First-principles data

| compound | space group | method | result |
|---|---|---|---|
| TiSmO3 | Pnma | r²SCAN+U | cell volume (Z = 4) 241.0 Å³ |
| In4Ag | I4/mmm | r2SCAN | cell volume (10 atoms) 239.1 Å³; volume per atom 23.91 Å³ |
| alpha-magnesium sulfate | - | LDA | cell volume (Z = 4) 254.3 Å³ |
| InLu2C | P63/mmc | r2SCAN | cell volume (Z = 2) 167.5 Å³; volume per atom 20.94 Å³ |
| Pd3NiGe2Si2 | Pm | MACE-MPA-0 (machine-learned potential) | cell volume 119.1 Å³; number of formula units Z 1; volume per atom 14.88 Å³ |
| Fe3Ru3Zr2HfSi3 | Imm2 | PBEsol | cell volume (24 atoms) 326.1 Å³ |
| Hf2Ru | P-3m1 | r²SCAN+rVV10 | cell volume (6 atoms) 108.2 Å³ |
| Ga4PAsSb2 | I-4 | PET-OMat-S (machine-learned potential) | cell volume 413.9 Å³; number of formula units Z 2 |